DFT results

r2SCAN+rVV10 gives LiGeBr3 [#62] an E_form of -1.03 eV/atom.